DFT results

When AgPt2O4 in R-3m is calculated with r2SCAN+rVV10, the E$_{f}$ is -0.41 eV/atom.